| Formula | Space group | Theory | Magnetic moment [μ_B/atom] |
|---|---|---|---|
| orthorhombic Fe₂NiGe₂ | Pmma | DFT (r2SCAN) | 0.00 |